First-principles data

| compound | space group | functional | volume [Å³/atom] |
|---|---|---|---|
| trigonal ThIr2P2 | #152 | r2SCAN | 18.6 |